Compound  Symmetry  Theory  Aggregate shear-wave velocity VS [km/s]  Debye characteristic temperature from elastic data [K]
Ag3TaSe2Te2  Cmm2  PBEsol  1.370  146.7